First-principles data

Within r2SCAN, the Zr-Pd-Cu-Au compound Zr<sub>2</sub>Pd<sub>2</sub>CuAu<sub>3</sub> in P2<sub>1</sub>/m is found to have a ρ of 12.90 g/cm³, an E<sub>coh</sub> of 4.81 eV per atom and a DOS at E<sub>F</sub> of 0.429 per eV per atom. Within r²SCAN+rVV10, the Pt-Cu compound Pt<sub>4</sub>Cu<sub>3</sub> in R3 (remark: 50% if the elements aren't told apart) is found to have a percentage area of the main crystallographic form in the equilibrium habit of 36 %.